DFT results

[HSE06 hybrid DFT] CsKIn2O2 (space group #8), +1.2% shear deformation between [001] and [010]: lowest zone-centre optic mode frequency (negative when imaginary) = 50.29 cm-1